DFT results

PtSTe/PdS2 bilayer
functional: r2SCAN+rVV10 with HSE06 band edges
remark: this method failed a lab check: barrier for holes
hole barrier from PdS2 into PtSTe: -1.185 eV

HfSSe/HfSe2 bilayer
functional: r2SCAN+rVV10 with HSE06 band edges
remark: this method failed a lab check: barrier for holes
hole barrier from HfSe2 into HfSSe: 0.321 eV

PtTeSe/MoSSe bilayer
functional: r2SCAN+rVV10 with HSE06 band edges
remark: this method failed a lab check: barrier for holes
hole barrier from MoSSe into PtTeSe: -0.003 eV

YOI/BiITe bilayer
functional: r2SCAN+rVV10 with HSE06 band edges
remark: this method failed a lab check: barrier for holes
hole barrier from BiITe into YOI: 1.10 eV

MgAl2S4/antimonene bilayer
functional: r2SCAN+rVV10 with HSE06 band edges
remark: this method failed a lab check: barrier for holes
hole barrier from antimonene into MgAl2S4: 1.12 eV